{"formula": "Ta₄VC₂N₃", "sg": "P3m1, no. 156", "xc": "PBEsol", "volume of the conventional unit cell (10 atoms) [Å³]": 104.7}